When P on Ge's site in half-Heusler TiPtGe (F-43m) (in the growth that favours it most) is calculated with r2SCAN with HSE06 band edges (remark: further charges may be stable), the formation energy for E$_F$ in the middle of the band gap is 0.49 eV. We ran r2SCAN with HSE06 band edges on a rubidium-on-bismuth antisite in RbBiCr$_4$O$_{14}$ (P2$_1$/c, #14) (in equilibrium with the host's decomposition products) (remark: further charges may be stable) and found that its formation energy for E$_F$ in the middle of the band gap is 2.26 eV. When a vacancy on the zinc sublattice in Zn$_2$BeO$_3$ (Imm2, #44) (in the growth environment that most promotes this defect) is calculated with r2SCAN with HSE06 band edges, the formation energy for E$_F$ in the middle of the band gap is 2.99 eV. We ran r2SCAN with HSE06 band edges on cobalt incorporated on the silver sublattice in Ag$_2$O$_3$ (Fdd2, #43) (in equilibrium with the host's decomposition products) (remark: further charges may be stable) and found that its formation energy for E$_F$ in the middle of the band gap is 0.91 eV.